We ran r2SCAN shifted to the HSE06 gap on YAgTe₂O₈ (I4̄) and found that its static index of refraction (electronic only) is 2.06, its ion-clamped dielectric constant is 4.23, its RI at 589 nm is 2.15, its long-wavelength refractive-index anisotropy is 0.064, its optical anisotropy Δn (589 nm) is 0.081 and its E_onset (direct absorption, α = 1/μm) is 2.70 eV.
We ran DD-RSH-CAM on F incorporated on the S sublattice in rhombohedral tungsten disulphide (site 3a at 0 0 0.42) and found that its (+1/0) defect level above the top of the valence band is 0.79 eV, its (+1/0) defect level below the bottom of the conduction band is 0.84 eV, its (0/-1) defect level above the top of the valence band is 1.40 eV and its (0/-1) defect level below the bottom of the conduction band is 0.24 eV.